Computed values

| Crystal | Symmetry | Method | Mean interband ε″ (800–2500 nm) |
|---|---|---|---|
| Pd3Pt2Au | P4/mmm | DFT (r2SCAN) | 56 |
| YbAgSn | P-6m2 | DFT (r2SCAN) | 26 |
| Ce2TiReN6 | P2_1/c | DFT (r2SCAN) | 14 |
| VPd5Pt6 | Cmmm | DFT (r2SCAN) | 87 |
| Ag8Zn2Sn | C2/m | DFT (r2SCAN) | 38 |
| Y2ScAl6 | P6/mmm | DFT (r2SCAN) | 23 |
| YCoNiB2 | I-4m2 | DFT (r2SCAN) | 26 |
| Hf2Ti4TaNb2 | P-1 | DFT (r2SCAN) | 48 |